DFT results

DFT (r2SCAN) gives the La-Cu-Au compound La8CuAu2 (C2/m, monoclinic) a La–Au nearest-neighbor distance of 3.00 angstrom and a La–Cu nearest-neighbor distance of 3.10 angstrom.
r2SCAN+rVV10 predicts that the potassium barium lanthanum bromide KBaLaBr6 (P-31c, trigonal) has a La–Br nearest-neighbor distance of 2.94 angstrom, a Ba–Br nearest-neighbor distance of 3.21 angstrom and a K–Br nearest-neighbor distance of 3.22 angstrom.
DFT (r2SCAN) predicts that the Ca-Au-Sn compound Ca2Au2Sn3 (C2/m, monoclinic) has an Au–Sn nearest-neighbor distance of 2.79 angstrom and a Ca–Au nearest-neighbor distance of 3.13 angstrom.
r2SCAN+rVV10 gives Ag3SbSe4 (Pmn21, orthorhombic) a Sb–Se nearest-neighbor distance of 2.52 angstrom and an Ag–Se nearest-neighbor distance of 2.59 angstrom.
r2SCAN+U predicts that the potassium cerium fluoride KCeF4 (Pnma, orthorhombic) has a Ce–F nearest-neighbor distance of 2.32 angstrom and a K–F nearest-neighbor distance of 2.60 angstrom.
DFT (r2SCAN) predicts that Sr4AgIn (P21/m) has a Sr–Ag nearest-neighbor distance of 3.18 angstrom and a Sr–In nearest-neighbor distance of 3.32 angstrom.
DFT (r2SCAN) predicts that Ni2Zn (C2/m) has a nearest-neighbour spacing d(Ni–Ni) of 2.44 angstrom and a Ni–Zn nearest-neighbor distance of 2.48 angstrom.
DFT (r2SCAN) gives the Sr-Pd-Al compound Sr2Pd4Al3 (Cmce, orthorhombic) a Pd–Al nearest-neighbor distance of 2.55 angstrom and a Sr–Pd nearest-neighbor distance of 3.02 angstrom.